Calculated properties

r²SCAN+SOC run on tetragonal AlFeNi2 [No. 139] finished: Ni orbital moment for magnetization along the c axis = 0.042 μB, Ni orbital moment for magnetization along the a axis = 0.033 μB